crystal  space group  functional  result
SrAu2Ga  Pnma  r2SCAN meta-GGA  electric field gradient V$_{zz}$ at Sr -3.43 ×10²¹ V/m²; Sr quadrupolar asymmetry parameter η$_Q$ 0.81; magnitude of the Sr quadrupole coupling constant 25.3 MHz; highest pure quadrupole resonance frequency of strontium 3.98 MHz; electric field gradient V$_{zz}$ at Ga 5.85 ×10²¹ V/m²; Ga quadrupolar asymmetry parameter η$_Q$ 0.16
Ba2Pd4CuGa3  P-4m2  r2SCAN meta-GGA  electric field gradient V$_{zz}$ at Ba -1.95 ×10²¹ V/m²; Ba quadrupolar asymmetry parameter η$_Q$ 0.99; magnitude of the Ba quadrupole coupling constant 11.1 MHz; highest pure quadrupole resonance frequency of barium 6.40 MHz; electric field gradient V$_{zz}$ at Cu 1.69 ×10²¹ V/m²; Cu quadrupolar asymmetry parameter η$_Q$ 0.00
NiRh$_2$Pt$_5$  Fmmm  r2SCAN meta-GGA  electric field gradient V$_{zz}$ at Ni 3.14 ×10²¹ V/m²; Ni quadrupolar asymmetry parameter η$_Q$ 0.86; magnitude of the Ni quadrupole coupling constant 12.3 MHz; highest pure quadrupole resonance frequency of nickel 6.87 MHz; electric field gradient V$_{zz}$ at Rh 0.70 ×10²¹ V/m²
NaSrScCl6  P-31c  r2SCAN+rVV10  electric field gradient V$_{zz}$ at Na 0.163 ×10²¹ V/m²; Na quadrupolar asymmetry parameter η$_Q$ 0.00; magnitude of the Na quadrupole coupling constant 0.410 MHz; highest pure quadrupole resonance frequency of sodium 0.205 MHz; electric field gradient V$_{zz}$ at Sr 3.53 ×10²¹ V/m²; Sr quadrupolar asymmetry parameter η$_Q$ 0.00
(NH$_4$)$_2$Mg$_3$(SO$_4$)$_3$(OH)$_2$·2H$_2$O  Cmc2$_1$  r2SCAN+rVV10  electric field gradient V$_{zz}$ at N -0.57 ×10²¹ V/m²; N quadrupolar asymmetry parameter η$_Q$ 0.91; magnitude of the N quadrupole coupling constant 0.280 MHz; highest pure quadrupole resonance frequency of nitrogen 0.274 MHz
Nd(SO$_4$)(OH)  P2$_1$/c  r2SCAN meta-GGA  electric field gradient V$_{zz}$ at H 4.07 ×10²¹ V/m²; H quadrupolar asymmetry parameter η$_Q$ 0.02; magnitude of the H quadrupole coupling constant 0.282 MHz; highest pure quadrupole resonance frequency of hydrogen 0.213 MHz; electric field gradient V$_{zz}$ at S 1.65 ×10²¹ V/m²; S quadrupolar asymmetry parameter η$_Q$ 0.51
C$_{16}$H$_{18}$Cl$_2$N$_4$  P$\bar{1}$  r2SCAN+rVV10  electric field gradient V$_{zz}$ at Cl 34.1 ×10²¹ V/m²; Cl quadrupolar asymmetry parameter η$_Q$ 0.16; magnitude of the Cl quadrupole coupling constant 67.3 MHz; highest pure quadrupole resonance frequency of chlorine 33.8 MHz
Rb$_2$PdBr$_2$Cl$_2$  Pmm2  r2SCAN+rVV10  electric field gradient V$_{zz}$ at Br 39.1 ×10²¹ V/m²; Br quadrupolar asymmetry parameter η$_Q$ 0.13; magnitude of the Br quadrupole coupling constant 292 MHz; highest pure quadrupole resonance frequency of bromine 146 MHz; electric field gradient V$_{zz}$ at Cl 16.7 ×10²¹ V/m²; Cl quadrupolar asymmetry parameter η$_Q$ 0.17
Tl$_2$PtBr$_4$Cl$_2$  C2/m  r2SCAN+rVV10  electric field gradient V$_{zz}$ at Tl 1.93 ×10²¹ V/m²; Tl quadrupolar asymmetry parameter η$_Q$ 0.17; electric field gradient V$_{zz}$ at Br 53.3 ×10²¹ V/m²; Br quadrupolar asymmetry parameter η$_Q$ 0.03; magnitude of the Br quadrupole coupling constant 398 MHz; highest pure quadrupole resonance frequency of bromine 199 MHz
Pd$_4$Au$_5$Zn  P4/mmm  r2SCAN meta-GGA  electric field gradient V$_{zz}$ at Zn -0.82 ×10²¹ V/m²; Zn quadrupolar asymmetry parameter η$_Q$ 0.00; magnitude of the Zn quadrupole coupling constant 2.42 MHz; highest pure quadrupole resonance frequency of zinc 0.727 MHz
Nb$_6$RuZn  I4/mmm  r2SCAN meta-GGA  electric field gradient V$_{zz}$ at Ru -4.01 ×10²¹ V/m²; Ru quadrupolar asymmetry parameter η$_Q$ 0.00; magnitude of the Ru quadrupole coupling constant 44.6 MHz; highest pure quadrupole resonance frequency of ruthenium 13.4 MHz; electric field gradient V$_{zz}$ at Zn -4.05 ×10²¹ V/m²; Zn quadrupolar asymmetry parameter η$_Q$ 0.00
Tl$_3$Bi$_2$PuS$_6$  C2/m  r2SCAN+rVV10  electric field gradient V$_{zz}$ at Bi -2.32 ×10²¹ V/m²; Bi quadrupolar asymmetry parameter η$_Q$ 0.05; magnitude of the Bi quadrupole coupling constant 23.7 MHz; highest pure quadrupole resonance frequency of bismuth 3.94 MHz
LaYMg$_6$  R$\bar{3}$m  r2SCAN meta-GGA  electric field gradient V$_{zz}$ at La 0.82 ×10²¹ V/m²; La quadrupolar asymmetry parameter η$_Q$ 0.00; magnitude of the La quadrupole coupling constant 4.10 MHz; highest pure quadrupole resonance frequency of lanthanum 0.879 MHz; electric field gradient V$_{zz}$ at Y -0.14 ×10²¹ V/m²; Y quadrupolar asymmetry parameter η$_Q$ 0.00
PdPtAu$_4$  Amm2  r2SCAN meta-GGA  electric field gradient V$_{zz}$ at Pd 0.51 ×10²¹ V/m²; magnitude of the Pd quadrupole coupling constant 8.16 MHz; highest pure quadrupole resonance frequency of palladium 2.45 MHz
Zn4P6N12Te  I-43m  r2SCAN meta-GGA  electric field gradient V$_{zz}$ at Zn -0.47 ×10²¹ V/m²; Zn quadrupolar asymmetry parameter η$_Q$ 0.00; magnitude of the Zn quadrupole coupling constant 1.39 MHz; highest pure quadrupole resonance frequency of zinc 0.417 MHz; electric field gradient V$_{zz}$ at P -0.71 ×10²¹ V/m²; P quadrupolar asymmetry parameter η$_Q$ 0.00
inverse spinel NiFe2O4  Imma  r2SCAN+U  electric field gradient V$_{zz}$ at Ni 1.38 ×10²¹ V/m²; Ni quadrupolar asymmetry parameter η$_Q$ 0.16; magnitude of the Ni quadrupole coupling constant 5.40 MHz; highest pure quadrupole resonance frequency of nickel 2.71 MHz
Li$_2$PdH$_2$  I4/mmm  r2SCAN meta-GGA  electric field gradient V$_{zz}$ at Li 0.02 ×10²¹ V/m²; electric field gradient V$_{zz}$ at Pd -12.6 ×10²¹ V/m²; Pd quadrupolar asymmetry parameter η$_Q$ 0.00; magnitude of the Pd quadrupole coupling constant 202 MHz; highest pure quadrupole resonance frequency of palladium 60.5 MHz; electric field gradient V$_{zz}$ at H 0.98 ×10²¹ V/m²
Tl$_2$FeP$_2$O$_6$  C2/m  r2SCAN+U  electric field gradient V$_{zz}$ at Tl 7.36 ×10²¹ V/m²; Tl quadrupolar asymmetry parameter η$_Q$ 0.31; electric field gradient V$_{zz}$ at Fe 16.1 ×10²¹ V/m²; Fe quadrupolar asymmetry parameter η$_Q$ 0.35; electric field gradient V$_{zz}$ at P -1.09 ×10²¹ V/m²; P quadrupolar asymmetry parameter η$_Q$ 0.96
La$_4$CBiTe  Cmcm  r2SCAN+rVV10  electric field gradient V$_{zz}$ at Te 5.07 ×10²¹ V/m²; Te quadrupolar asymmetry parameter η$_Q$ 0.57
Cu3AgIn  C2/m  r2SCAN meta-GGA  electric field gradient V$_{zz}$ at Ag 2.32 ×10²¹ V/m²; Ag quadrupolar asymmetry parameter η$_Q$ 0.24; electric field gradient V$_{zz}$ at In -10.1 ×10²¹ V/m²; In quadrupolar asymmetry parameter η$_Q$ 0.31; magnitude of the In quadrupole coupling constant 188 MHz; highest pure quadrupole resonance frequency of indium 31.1 MHz
Ca2NiCu3Sn4  P-4m2  r2SCAN meta-GGA  electric field gradient V$_{zz}$ at Ca 0.63 ×10²¹ V/m²; Ca quadrupolar asymmetry parameter η$_Q$ 0.48; magnitude of the Ca quadrupole coupling constant 0.624 MHz; highest pure quadrupole resonance frequency of calcium 0.130 MHz
Cs$_2$CuH$_4$F$_{10}$  P2$_1$/c  r2SCAN meta-GGA  electric field gradient V$_{zz}$ at Cs 4.48 ×10²¹ V/m²; Cs quadrupolar asymmetry parameter η$_Q$ 0.40; magnitude of the Cs quadrupole coupling constant 0.372 MHz; highest pure quadrupole resonance frequency of cesium 0.078 MHz; electric field gradient V$_{zz}$ at Cu 11.1 ×10²¹ V/m²; Cu quadrupolar asymmetry parameter η$_Q$ 0.88
Tl$_3$AgZr$_2$Se$_6$  C2/m  r2SCAN+rVV10  electric field gradient V$_{zz}$ at Ag -2.33 ×10²¹ V/m²; Ag quadrupolar asymmetry parameter η$_Q$ 0.78; electric field gradient V$_{zz}$ at Zr -1.80 ×10²¹ V/m²; Zr quadrupolar asymmetry parameter η$_Q$ 0.13; magnitude of the Zr quadrupole coupling constant 7.68 MHz; highest pure quadrupole resonance frequency of zirconium 2.30 MHz
MoO3  Cmcm  r2SCAN+rVV10  electric field gradient V$_{zz}$ at Mo -9.94 ×10²¹ V/m²; Mo quadrupolar asymmetry parameter η$_Q$ 0.93; magnitude of the Mo quadrupole coupling constant 5.29 MHz; highest pure quadrupole resonance frequency of molybdenum 1.42 MHz
Ca$_2$NiIr  R3m  r2SCAN+rVV10  electric field gradient V$_{zz}$ at Ni -4.76 ×10²¹ V/m²; Ni quadrupolar asymmetry parameter η$_Q$ 0.00; magnitude of the Ni quadrupole coupling constant 18.6 MHz; highest pure quadrupole resonance frequency of nickel 9.31 MHz
SrAgSeBr  R$\bar{3}$m  r2SCAN+rVV10  electric field gradient V$_{zz}$ at Ag -0.74 ×10²¹ V/m²; Ag quadrupolar asymmetry parameter η$_Q$ 0.00; electric field gradient V$_{zz}$ at Sr 1.41 ×10²¹ V/m²; Sr quadrupolar asymmetry parameter η$_Q$ 0.00; magnitude of the Sr quadrupole coupling constant 10.4 MHz; highest pure quadrupole resonance frequency of strontium 1.73 MHz
Sc$_2$MgAu$_2$Zn$_2$Al  P$\bar{4}$m2  r2SCAN meta-GGA  electric field gradient V$_{zz}$ at Mg -0.12 ×10²¹ V/m²; Mg quadrupolar asymmetry parameter η$_Q$ 0.00; magnitude of the Mg quadrupole coupling constant 0.588 MHz; highest pure quadrupole resonance frequency of magnesium 0.176 MHz; electric field gradient V$_{zz}$ at Zn 0.04 ×10²¹ V/m²
RbNa$_2$LiH$_4$  Cmcm  r2SCAN meta-GGA  electric field gradient V$_{zz}$ at Rb 4.36 ×10²¹ V/m²; Rb quadrupolar asymmetry parameter η$_Q$ 0.27; magnitude of the Rb quadrupole coupling constant 14.1 MHz; highest pure quadrupole resonance frequency of rubidium 7.11 MHz; electric field gradient V$_{zz}$ at Na 0.045 ×10²¹ V/m²; Na quadrupolar asymmetry parameter η$_Q$ 0.51
YRuZn$_2$  Pnma  r2SCAN meta-GGA  electric field gradient V$_{zz}$ at Y -7.01 ×10²¹ V/m²; Y quadrupolar asymmetry parameter η$_Q$ 0.36; electric field gradient V$_{zz}$ at Ru 10.7 ×10²¹ V/m²; Ru quadrupolar asymmetry parameter η$_Q$ 0.15; magnitude of the Ru quadrupole coupling constant 119 MHz; highest pure quadrupole resonance frequency of ruthenium 35.5 MHz
RuCrLaP2  I-4m2, no. 119  r2SCAN meta-GGA  electric field gradient V$_{zz}$ at P -2.17 ×10²¹ V/m²; P quadrupolar asymmetry parameter η$_Q$ 0.72
SrMnAl$_4$  Pmma  r2SCAN meta-GGA  electric field gradient V$_{zz}$ at Sr 1.69 ×10²¹ V/m²; Sr quadrupolar asymmetry parameter η$_Q$ 0.59; magnitude of the Sr quadrupole coupling constant 12.5 MHz; highest pure quadrupole resonance frequency of strontium 2.02 MHz; electric field gradient V$_{zz}$ at Mn 2.28 ×10²¹ V/m²; Mn quadrupolar asymmetry parameter η$_Q$ 0.94
C$_{12}$H$_{10}$Br$_2$Te  I4$_1$  r2SCAN+rVV10  electric field gradient V$_{zz}$ at Te 52.3 ×10²¹ V/m²; Te quadrupolar asymmetry parameter η$_Q$ 0.97; electric field gradient V$_{zz}$ at Br 42.4 ×10²¹ V/m²; Br quadrupolar asymmetry parameter η$_Q$ 0.02; magnitude of the Br quadrupole coupling constant 316 MHz; highest pure quadrupole resonance frequency of bromine 158 MHz